First-principles data

[r2SCAN + SOC] As3CuO8 (C2/m, No. 12) (remark: The undoped crystal's own electrons and holes change the coefficient by 10 μV/K or more up to 10²⁰ per cm³ at 300 K, up to 10²¹ at 600 K and up to 10²¹ at 900 K, and the second set's often at heavier doping and lower temperature too. Those values, of which some even have their sign reversed, hang on the gap, and on giving electrons and holes the same relaxation time. r2SCAN usually makes a gap too narrow. HSE06 gives these bands a gap of 0.96 eV; The holes are so heavy that they may hop rather than move in bands, which the calculation assumes): Seebeck coefficient S of the undoped material at 300 K = -178 μV/K, Seebeck coefficient S of the undoped material at 600 K = -131 μV/K, Seebeck coefficient S of the undoped material at 900 K = -121 μV/K
[r2SCAN+rVV10 with HSE06 band edges] ordered Cd0.5Zn0.5Se (Pmn2_1, No. 31), H_i, in the growth that favours it most: formation energy E_f of the defect with charge +1 for a Fermi level at the top of the valence band = 0.85 eV, formation energy E_f of the defect with charge -1 for a Fermi level at the top of the valence band = 3.50 eV